Calculated properties

anisotropic Eliashberg theory in PBEsol predicts that La5ThIn2 intermetallic (P4/mmm) has an anisotropic Eliashberg Tc of 8.7 K.
anisotropic Eliashberg theory in PBEsol gives HfTiZn intermetallic (I4mm) an anisotropic Eliashberg Tc of 2.2 K.
anisotropic Eliashberg theory in PBEsol predicts that LuAu3 intermetallic (I4/mmm) has an anisotropic Eliashberg Tc of 0.0 K.
anisotropic Eliashberg theory in PBEsol gives CuTiS2 (copper titanium sulfide) (R3m) an anisotropic Eliashberg Tc of 3.8 K.
anisotropic Eliashberg theory in PBEsol gives titanium(II) telluride (P4/nmm) an anisotropic Eliashberg Tc of 0.9 K.
anisotropic Eliashberg theory in PBEsol gives ThBi2 (P4/nmm) an anisotropic Eliashberg Tc of 0.0 K.
anisotropic Eliashberg theory in PBEsol gives TiMo2B4 (Immm) an anisotropic Eliashberg Tc of 1.0 K.
anisotropic Eliashberg theory in PBEsol predicts that CI2Zr2 (P-3m1) has an anisotropic Eliashberg Tc of 0.0 K.